Within r²SCAN, the rhombohedral Pb$_{2}$Ni$_{2}$ZrSc(0001) surface (R3m) (remark: on the Sc side of (0001), nearest to Ni) is found to have a r²SCAN co-adsorption energy of adjacent CH$_{4}$ fragments of -0.51 eV.